First-principles data

crystal, space group, case, theory, remark, H₂O adsorption energy at a metal or metalloid cation site [eV], relative energy of adsorption ΔEad(H₂O) − ΔEad(NH₃) at a surface metal or metalloid ion [eV]
tetragonal Ce₃Pd₂O₈(112) surface, #139, on: cation, r2SCAN meta-GGA, with the H2O split, -1.52, 0.36